- CuPt3O6 [No. 65]: r2SCAN D(E_F) with spin-orbit interaction 0.16 per eV per atom, cohesive energy per atom with spin-orbit coupling (SOC) 4.30 eV atom⁻¹
- FeIn2S4 [No. 121]: r2SCAN+rVV10 T_CW -41 K [measured: FeIn2S4 (spinel, Fd-3m): Curie-Weiss temperature = -122 K (magnetic susceptibility)]